Zr3GeO8 in I-42m, No. 121 was studied in DFT-r2SCAN, where its largest linear electro-optic coefficient equals 2.75 pm/V, its maximum electro-optic figure of merit n³r equals 28.4 pm/V and its highest n³r normalized by the relative permittivity in the field direction equals 1.23 pm/V. Within r2SCAN and r2SCAN+rVV10, SnLi2Se3 in Cc, No. 9 is found to have a largest linear electro-optic coefficient of 5.93 pm/V, a maximum electro-optic figure of merit n³r of 71.3 pm/V and a highest n³r normalized by the relative permittivity in the field direction of 7.93 pm/V. Within DFT-r2SCAN, ZnHgS2 in Cm, No. 8 is found to have a largest linear electro-optic coefficient of 10.3 pm/V, a maximum electro-optic figure of merit n³r of 195 pm/V and a highest n³r normalized by the relative permittivity in the field direction of 12.5 pm/V.